formula; symmetry; functional; remark; result
CuSbC2O6; R-3, no. 148; PET-MAD-S 1.6 (machine-learned potential); -; cell volume (hexagonal axes, 30 atoms) 336.6 Å³
AgAlSe2 (silver aluminum selenide); P-4m2, no. 115; PET-MAD-S 1.6 (machine-learned potential); -; "volume of the unit cell 98.09 Å³; number of formula units Z 1; volume per atom 24.52 Å³"
Y5In3; I4/mcm; r²SCAN; -; unit-cell volume (Z = 4) 914.6 Å³
LiPmTe2 (lithium promethium telluride); P3m1, no. 156; HSE; -; "unit-cell volume 131.8 Å³; number of atoms in the cell 4"
intermetallic PuNi3; Pm-3m, no. 221; GGA-PBEsol; -; "unit cell volume (Z = 1) 53.97 Å³; volume per atom 13.49 Å³"
intermetallic MnRhGa; P3m1, no. 156; r²SCAN; -; "cell volume V 124.6 Å³; number of formula units Z 3; volume per atom 13.84 Å³"
ZnSc2S4 (zinc scandium sulfide); Imma, no. 74; r²SCAN; -; cell volume (28 atoms) 555.8 Å³
La2Ru2I; R-3m; r²SCAN+rVV10; -; "cell volume (hexagonal axes) 427.8 Å³; number of formula units Z 3"
PbZn3S4 (lead zinc sulfide); P-43m, no. 215; MACE-MPA-0 (machine-learned potential); -; unit cell volume (Z = 1) 189.0 Å³
CoIrNi2Si8 (cobalt iridium nickel silicide); R-3m, no. 166; PET-OMAD-S (machine-learned potential); -; unit cell volume (hexagonal axes, 36 atoms) 483.3 Å³
intermetallic Fe2Pt2Pd5; C2/m, no. 12; GGA-PBEsol; -; "unit-cell volume (Z = 2) 254.5 Å³; volume per atom 14.14 Å³"
ilmenite CdSnO3; R-3; DFT-LDA; -; "unit-cell volume (hexagonal axes) 379.0 Å³; number of formula units Z 6"
Y8Co3CuS4 (yttrium cobalt copper sulfide); Cm, no. 8; MACE-MPA-0 (machine-learned potential); -; "unit cell volume 680.0 Å³; number of formula units Z 2"
intermetallic Au2Ag2Sn; C2/c, no. 15; HSE; -; cell volume (20 atoms) 373.4 Å³
N; P63/mmc, no. 194; HSE06+D3; doubtful: two programs disagree under rev-vdW-DF2; "unit-cell volume 86.45 Å³; number of atoms in the cell 4"
CdS; P63mc; GGA-PBE; -; unit cell volume (Z = 8) 417.5 Å³
alpha-quartz SiO2; P3221, no. 154; non-SCC DFTB (tight binding); -; "unit cell volume 110.7 Å³; number of atoms in the cell 9"
ZrMoGeC; P-6m2, no. 187; GGA-PBEsol; -; "unit-cell volume 115.1 Å³; number of formula units Z 2"
LiV2F7; Immm; r²SCAN+rVV10; -; "volume of the conventional unit cell 407.6 Å³; number of formula units Z 4"
h-ScN; P63/mmc, no. 194; GGA-PBE; -; "cell volume V 54.10 Å³; number of formula units Z 2"
alpha-Bi2SeO5; Aem2, no. 39; r²SCAN+D3(BJ)-ATM; -; "unit cell volume 1018 Å³; number of formula units Z 8; volume per atom 15.90 Å³"
GdAsO3; P63/mmc, no. 194; r²SCAN; -; unit cell volume (10 atoms) 141.9 Å³
Nb2Mn4Si5 (niobium manganese silicide); Ibam, no. 72; r²SCAN; -; "cell volume 582.6 Å³; number of atoms in the cell 44; volume per atom 13.24 Å³"
intermetallic Ti4ZnIn3; P4/mmm, no. 123; r²SCAN; -; "unit cell volume (8 atoms) 145.4 Å³; volume per atom 18.17 Å³"